Calculated properties

Compound & Symmetry & Theory & Remark & Result \\
\hline
RbCrS₂O₈ & P-3 & PBEsol+U+SOC & - & net moment 3.0 μB/formula unit \\
Lu₃Fe₂AlSi₂ & Cmcm & DFT-r2SCAN & the magnetic order is undecided & net moment 0.00 μB/formula unit \\
Fe3TlTe3 & P63/m & DFT-PBEsol & - & net magnetic moment 6.1 μB/formula unit \\
YRh4Ge2 & Pnma & DFT-r2SCAN & - & total spin moment 0.00 μB/formula unit \\
CsLaRu₄As₄ & P4/mmm & DFT-r2SCAN & - & total magnetic moment 0.00 μB per formula unit \\
GdInAl₂ & P4/mmm & DFT (LDA) & another spin order may be lower & net moment 6.90 μB/formula unit \\
CrPd₁₂Sb₃ & P4/mmm & DFT-r2SCAN & - & total magnetic moment 0.00 μB per formula unit \\
KNbO₂ & R-3m & DFT-r2SCAN & - & net moment per formula unit 0.00 μB \\
La₂SeS₂ & Pnma & DFT-HSE06 & - & total magnetic moment per formula unit 0.00 μB \\
CuZn2O3 & C2 & WC & - & net moment per formula unit 0.00 μB \\
SrCo2O3 & Cmmm & BEEF-vdW & another spin order may be lower & magnetic moment 3.16 μB/formula unit \\
KSc8Co6Te2 & P4/mmm & DFT-r2SCAN & the magnetic order is undecided & magnetic moment 1.9 μB/formula unit \\
Pt₇Si₃ & Im-3m & DFT-r2SCAN & - & magnetic moment 0.00 μB/formula unit \\
Ca₂V₃O₈ & C2/m & DFT-HSE06 & the magnetic order is undecided & total spin moment 3.00 μB/formula unit \\
MgFe5 & F-43m & DFT-r2SCAN & - & total magnetic moment 12.82 μB/formula unit \\
Na₅Ca₂N & R-3m & r2SCAN+rVV10 & - & total spin moment 0.00 μB per formula unit \\
zeta-Ta₄C₃ & R-3m & DFT-r2SCAN & - & magnetic moment 0.00 μB/formula unit \\
Ag₂ZnVTe₄ & I-4 & AM05 & another spin order may be lower & magnetic moment per formula unit 1.00 μB \\
corundum-type V2O3 & R-3c & DFT-PBE & - & total spin moment 0.00 μB/formula unit \\
KLiNb₂O₆ & R3 & HSE06+D3 & - & total spin moment per formula unit 0.00 μB \\
NaAc₂FeS₆ & Fm-3m & optB88-vdW & another spin order may be lower & magnetic moment 2.83 μB/formula unit \\
Na₂CrO₃ & Cmc2₁ & r2SCAN+U & the magnetic order is undecided & total spin moment 2.00 μB/formula unit \\
BaPtSi₃ & I4mm & DFT-PBE & - & net magnetic moment 0.00 μB per formula unit \\
Ca₇NiIr₂O₁₂ & R32 & r2SCAN+U & - & net moment 0.00 μB/formula unit \\